Ga2Cu3La2 [No. 12]; r²SCAN; density of states at the Fermi level: 0.73 per eV per atom
NbBiSe2 [No. 166]; r²SCAN; density of states at the Fermi level: 0.54 per eV per atom
Ni3Ti2Si4 [No. 64]; r²SCAN; density of states at the Fermi level: 0.42 per eV per atom
Ca2RhGe2 [C2/m]; r²SCAN; density of states at the Fermi level: 0.38 per eV per atom